Within r2SCAN+rVV10, Sr2BiGaSe5 in Cmc21 is found to have a bulk-to-shear modulus ratio of 1.97, a longitudinal wave velocity of 3.62 km/s, a shear-wave speed cs of 1.99 km/s, a mean sound speed of 2.22 km/s, a θ_Debye of 220 K and a minimum phonon thermal conductivity of 0.47 W m⁻¹ K⁻¹. Within r2SCAN+rVV10 with HSE06 band edges, Im-3m W(110) on F-43m BN(110) (remark: this method failed a lab check: a barrier's change between two metals on one substrate) is found to have a Schottky barrier to the conduction band of 3.15 eV and a Schottky barrier to the valence band of 2.64 eV. Within r²SCAN, monoclinic Cu2AgZn6 in C2/m, No. 12 is found to have a reflectivity for light of wavelength 450 nm of 68 %, a reflectivity for light of wavelength 550 nm of 67 %, a reflectivity for light of wavelength 633 nm of 65 % and a reflectivity for light of wavelength 650 nm of 65 %. tetragonal CuInGa4Te8 in P-42m, No. 111 was studied in r2SCAN+rVV10, where its formation enthalpy equals -0.36 eV per atom. Within r2SCAN+rVV10, orthorhombic Cs2OsCl2F4 in Fmmm, No. 69 is found to have a net magnetic moment μ of 0.00 μ_B/atom. tetragonal Ag2AuVTe4 in P-42m, No. 111 was studied in HSE, where its optical absorption threshold at 10 per micron equals 2.024 eV, its 589 nm reflectivity equals 40.67 %, its refractive index at 589 nm equals 4.333, its k (589 nm) equals 0.877, its refractive index at 193 nm equals 2.050 and its k (193 nm) equals 1.254. Within r2SCAN+rVV10, tetragonal Cs2ReI2Cl4 in I4/mmm, No. 139 is found to have an electron mass m* in the basal (ab) plane of 7.0 m_e and an effective mass of electrons along the crystallographic c axis of 7.2 m_e. Within r2SCAN+rVV10, orthorhombic RbCu2I3 in Cmcm, No. 63 is found to have an electron DOS effective mass of 0.27 m_e, a conduction-band effective DOS at 300 K of 3.6e+18 cm⁻³, an energy separation between the two lowest conduction bands of 0.35 eV, a mh* of 6.7 m_e, a mdh* of 6.1 m_e and an effective DOS Nv (T = 300 K) of 3.8e+20 cm⁻³.